Calculated properties

When Ti4InSiC2 (P-6m2, No. 187) is calculated with r²SCAN, the bulk modulus is 153 GPa.

We ran r2SCAN+rVV10 on BaIn3Bi4 (C2/m) and found that its bulk modulus is 40 GPa.

We ran r²SCAN on L12 Pd3Pb and found that its bulk modulus is 146 GPa.

When HgAl2Te4 (I-4) is calculated with r2SCAN+rVV10, the bulk modulus is 34 GPa.

We ran r2SCAN+U on Zn3Fe2O7 (Cmc21) and found that its bulk modulus is 173 GPa.

When La3CdAlS7 (P6_3, No. 173) is calculated with r2SCAN+rVV10, the bulk modulus is 63 GPa.

When Mg2Pt3Ge (R-3m, No. 166) is calculated with r²SCAN, the bulk modulus is 158 GPa.

When Bi3As (R3m, No. 160) is calculated with r2SCAN+rVV10, the bulk modulus is 39 GPa.